Computed values

| crystal | space group | experiment | theory | remark | longitudinal speed of sound in a polycrystal [km/s] | transverse speed of sound in a polycrystal [km/s] | elastic Debye temperature [K] |
|---|---|---|---|---|---|---|---|
| VCo3S4 | P-43m | - | PBEsol | - | 4.685 | 2.238 | 297.0 |
| Hf3TiRh4Sb4 | #215 | - | PET-OMat-S (machine-learned potential) | - | 4.593 | 2.429 | 295.6 |
| Sr2Ru4Si3Ge | Amm2 | - | PBEsol | doubtful: it relaxed to a cell whose proportions differ from the given one's by over 8% | 5.130 | 3.105 | 390.0 |
| NaLi5O6 | #8 | - | PBEsol | - | 6.508 | 3.466 | 545.5 |
| BaLaSn2O6 | #225 | - | PBEsol | - | 5.708 | 3.202 | 435.8 |
| LaCu5 | F-43m | LaCu5 (Haucke compound, P6/mmm): Debye temperature 258.9 K (polycrystal, calorimetric, low-temperature calorimetry) | SevenNet-0 (machine-learned potential) | - | 3.647 | 1.072 | 145.7 |
| Ca2RuNi2 | Immm | - | PBEsol | - | 5.045 | 2.739 | 346.8 |
| ZrCoCu4 | #216 | - | EAM (force field) | - | 4.988 | 2.520 | 359.9 |
| TaNbMo8 | #2 | - | PBEsol | - | 6.212 | 3.307 | 439.1 |
| Ti6MoCo5 | #71 | - | PBEsol | - | 6.245 | 3.129 | 443.6 |
| KRb3Ag4Se4 | #107 | - | PBEsol | - | 2.843 | 1.536 | 170.9 |
| Sc4Ru3Ir | #229 | - | r²SCAN | - | 5.417 | 2.830 | 370.9 |